DFT results

[DFT-PBEsol] LaIn4AgS8 (lanthanum indium silver sulfide) in No. 160: cell volume (hexagonal axes) = 1000 Å³, number of formula units Z = 3
[DFT-r2SCAN] LiPrSi2O6 in C2/c: cell volume = 462.8 Å³, number of formula units Z = 4
[DFT-HSE06] Zr2WSi2 (zirconium tungsten silicide) in No. 127: cell volume (10 atoms) = 168.7 Å³, volume per atom = 16.87 Å³
[DFT-r2SCAN] Ti2Ta2AlC3 MAX phase: cell volume (Z = 2) = 195.5 Å³
[r2SCAN+rVV10] La3BiTe2 (lanthanum bismuth telluride) in No. 71: cell volume = 415.4 Å³, number of atoms in the cell = 12
[DFT-r2SCAN] AlGa4NAs4 in No. 160: cell volume (hexagonal axes) = 604.6 Å³, number of formula units Z = 3
[r2SCAN+rVV10] GaGeSe3 in P-31m: cell volume (Z = 2) = 237.6 Å³, volume per atom = 23.76 Å³
[SevenNet-0 (machine-learned potential)] Sr2TiN2Cl2 in No. 139: cell volume (Z = 2) = 258.6 Å³
[DFT-r2SCAN] CoIr2Te6 in C2/m: cell volume = 442.1 Å³, number of atoms in the cell = 18
[DFT-PBE] LiScNiSi (lithium scandium nickel silicide) in No. 216: cell volume (16 atoms) = 213.4 Å³
[DFT-r2SCAN] LiAlH4 (lithium aluminum hydride) in No. 82: cell volume = 184.7 Å³, number of atoms in the cell = 12
[DFT-PBEsol] Li2BC2 in No. 139: cell volume (10 atoms) = 94.83 Å³